Calculated properties

When K4Fe2O5 [P21/c] is calculated with r2SCAN+U, the mean Bader charge (K) is 0.82 e, the mean Bader charge (Fe) is 1.71 e and the mean Bader charge (O) is -1.34 e.
We ran DFT (r2SCAN) on tetragonal Ni8Bi8SI [No. 75] and found that its mean Bader charge (Ni) is -0.09 e, its mean Bader charge (Bi) is 0.26 e, its mean Bader charge (S) is -0.73 e and its mean Bader charge (I) is -0.63 e.
When SrNi2Si [Pmmn] is calculated with DFT (r2SCAN), the mean Bader charge (Sr) is 1.34 e, the mean Bader charge (Ni) is -0.60 e and the mean Bader charge (Si) is -0.14 e.
We ran r2SCAN+rVV10 on monoclinic Pa2Br8Cl [No. 12] and found that its mean Bader charge (Pa) is 2.40 e, its mean Bader charge (Br) is -0.52 e and its mean Bader charge (Cl) is -0.66 e.
We ran DFT (r2SCAN) on tetragonal Ca7Pt4Sn13 [No. 83] and found that its mean Bader charge (Ca) is 1.39 e, its mean Bader charge (Pt) is -1.44 e and its mean Bader charge (Sn) is -0.31 e.
When Sr4Pd4Si [P42/n] is calculated with DFT (r2SCAN), the mean Bader charge (Sr) is 1.30 e, the mean Bader charge (Pd) is -1.44 e and the mean Bader charge (Si) is 0.58 e.
We ran DFT (r2SCAN) on tetragonal Ba3Mg4 [No. 139] and found that its mean Bader charge (Ba) is 0.69 e and its mean Bader charge (Mg) is -0.52 e.
We ran r2SCAN+U on monoclinic RbK2NpCl6 [No. 14] and found that its mean Bader charge (Rb) is 0.87 e, its mean Bader charge (K) is 0.88 e, its mean Bader charge (Np) is 2.11 e and its mean Bader charge (Cl) is -0.79 e.